DFT results

orthorhombic CsPbBr3 (Pnma) by HSEsol → cell volume V (20 atoms) 781.8 Å³
Hf3GeO8 (Cmmm) by MACE-MPA-0 (machine-learned potential) → cell volume V 252.0 Å³, number of atoms in the cell 24, volume per atom 10.50 Å³
Mo5B2Si (I4/mcm) by PET-MAD-S 1.6 (machine-learned potential) → cell volume V 403.9 Å³, number of atoms in the cell 32, volume per atom 12.62 Å³
Hf2V3Co (R-3m) by hybrid DFT (HSE06) → cell volume V (hexagonal axes) 276.5 Å³, number of atoms in the cell 18
Hf3Zr2N4 (C2/m) by DFT (PBEsol) → cell volume V (18 atoms) 231.3 Å³
Li2SiS3 (Cc) by SevenNet-0 (machine-learned potential) → cell volume V 483.1 Å³, number of formula units Z 4, volume per atom 20.13 Å³
CsCl-type ZrRu by DFT (r2SCAN) → cell volume V 34.62 Å³, number of atoms in the cell 2
GdIr2B2 (Fddd) by PBE+U → cell volume V (Z = 8) 597.2 Å³
La3Ag4Al4 (Immm) by DFT (r2SCAN) → cell volume V (22 atoms) 519.9 Å³, volume per atom 23.63 Å³
Sr16HgZr7O32 (P-1) by r²SCAN0 → cell volume V (56 atoms) 853.4 Å³, volume per atom 15.24 Å³
CuPdP (P4/nmm) by MACE-MPA-0 (machine-learned potential) → cell volume V 81.89 Å³, number of atoms in the cell 6, volume per atom 13.65 Å³
TaW2Mo5 (I4/mmm) by hybrid DFT (HSE06) → cell volume V (Z = 2) 252.6 Å³
LaPbBi2 (P4/mmm) by hybrid DFT (HSE06) → cell volume V 123.6 Å³, number of atoms in the cell 4, volume per atom 30.91 Å³
Pd2AgAl (P4/mmm) by PET-OMAD-S (machine-learned potential) → cell volume V 58.91 Å³, number of atoms in the cell 4, volume per atom 14.73 Å³
BeCd3Se2Te2 (Cmm2) by DFT (PBEsol) → cell volume V (Z = 2) 444.3 Å³
cubic InAs (F-43m) by PET-OMAD-S (machine-learned potential) → cell volume V 226.1 Å³, number of formula units Z 4, volume per atom 28.27 Å³
Th4C3 (R-3m) by r²SCAN+D4 → cell volume V (hexagonal axes) 458.2 Å³, number of formula units Z 3
Ti2N2O (Cmc21) by SevenNet-0+D3(BJ) (machine-learned potential) → cell volume V (20 atoms) 306.8 Å³
Cs2ZrO3 (Cmcm) by DFT (r2SCAN) → cell volume V (Z = 4) 522.5 Å³
Sc8Co2In (C2/m) by DFT (r2SCAN) → cell volume V 473.7 Å³, number of atoms in the cell 22, volume per atom 21.53 Å³
Zn3Sb2 (P42/nmc) by DFT (PBEsol) → cell volume V 963.1 Å³, number of formula units Z 8
GeSi5C5Sn (Pmm2) by DFT (r2SCAN) → cell volume V 150.9 Å³, number of atoms in the cell 12, volume per atom 12.57 Å³
Fe5NiO8 (F-43m) by SevenNet-l3i5 (machine-learned potential) → cell volume V 628.1 Å³, number of formula units Z 4
InAl2As2Sb (P3m1) by DFT (PBE) → cell volume V 165.2 Å³, number of atoms in the cell 6